{"compound": "Fe17O32Rb13", "space_group": "I-4, #82", "method": "hybrid DFT (HSE06)", "remark": "the magnetic order is undecided", "largest atomic moment [μB]": 3.90, "magnetisation [T]": 0.06, "lead of parallel spins over the best other order [meV per magnetic atom]": -351}
{"compound": "Rb4Sc3UTe8", "space_group": "R-3m", "method": "r2SCAN+rVV10", "field gradient Vzz (Sc) [×10²¹ V/m²]": -0.47, "field gradient's asymmetry (Sc)": 0.20, "quadrupole coupling size (Sc) [MHz]": 2.50, "highest NQR line (Sc) [MHz]": 0.533}
{"compound": "Lu3Si5 on CdSe(0001)", "method": "r2SCAN with HSE06 band edges", "remark": "this method failed a lab check: a barrier's change between two contacts on one III–V crystal; this method failed a lab check: a barrier's change between two nitrides or other such compounds on Si or Ge", "electron barrier [eV]": 0.17, "hole barrier [eV]": 1.25}
{"compound": "americium oxybromide (AmOBr)", "space_group": "P4/nmm, #129", "system": "at 600 K", "method": "r2SCAN+rVV10", "lattice thermal conductivity within one 100 nm grain (a) [W/(m K)]": 2.8, "lattice thermal conductivity within one 100 nm grain (b) [W/(m K)]": 2.8, "lattice thermal conductivity within one 100 nm grain (c) [W/(m K)]": 0.36}
{"compound": "Ba13Mg2", "space_group": "P-1, #2", "method": "DFT (r2SCAN)", "electrons outside the atoms per formula unit": 0.15}
{"compound": "Ba2ScVO6", "space_group": "Fm-3m", "method": "PET-OMAD-S (machine-learned potential)", "bulk modulus [GPa]": 157}
{"compound": "Nb4Mo2Ga3C3", "space_group": "C2/c", "method": "DFT (r2SCAN)", "volume [Å³ per atom]": 14.0}
{"compound": "amorphous In38Ga35Sn27 oxide", "method": "r2SCAN+rVV10", "remark": "a learned potential made the glass", "harmonic heat capacity (100 K) [J/(g K)]": 0.171, "harmonic heat capacity (150 K) [J/(g K)]": 0.252, "harmonic heat capacity (200 K) [J/(g K)]": 0.316, "harmonic heat capacity (250 K) [J/(g K)]": 0.363, "harmonic heat capacity (300 K) [J/(g K)]": 0.398, "harmonic heat capacity (400 K) [J/(g K)]": 0.442}
{"compound": "ordered BaTe0.75Se0.25", "space_group": "Pmmm, #47", "method": "r2SCAN+rVV10", "rms displacement along one axis at 0 K (Ba) [Å]": 0.042, "rms displacement along one axis at 0 K (Te) [Å]": 0.042, "rms displacement along one axis at 0 K (Se) [Å]": 0.049}
{"compound": "Ba2CuPdGe6", "space_group": "Amm2", "method": "DFT (PBEsol)", "lowest optical phonon at the zone centre (negative if imaginary) [cm⁻¹]": 79.23}
{"compound": "W2RuIr4Cu", "space_group": "P3m1", "system": "(11-20) surface, 6.8 Å film", "method": "hybrid DFT (HSE06)", "work function [eV]": 4.50}
{"compound": "KHBrI", "space_group": "Pm", "method": "PBEsol+D3(BJ)", "remark": "doubtful", "hole mass (harmonic mean over directions) [m_e]": 0.813}
{"compound": "Sr4Pd3Ag", "space_group": "Pmm2", "method": "DFT (r2SCAN)", "bulk modulus [GPa]": 40}
{"compound": "ordered GaP0.8Sb0.2(100) surface", "space_group": "I-4, #82", "system": "13.2 Å film", "method": "DFT (PBEsol)", "surface electron affinity [eV]": 3.74}
{"compound": "Sb2Sn3Te3", "space_group": "Pmn2_1, #31", "method": "r2SCAN+rVV10", "volume [Å³ per atom]": 32.0}
{"compound": "foordite (tin niobate)", "system": "+4.5% biaxial strain in the (001) plane, other dimensions held", "method": "PET-MAD-S 1.6 (machine-learned potential)", "energy relative to the unstrained cell [meV/atom]": 38.37, "mean in-plane stress, positive in tension [GPa]": 9.514}